First-principles data

- rhombohedral CdMg$_{3}$S$_{3}$Se [R3m]: r2SCAN lowest ω$_{opt}$(Γ) (< 0 if imaginary) 40.01 cm^-1
- film of Pt$_{3}$In on diamond(001): r2SCAN interfacial energy 4.23 J m-2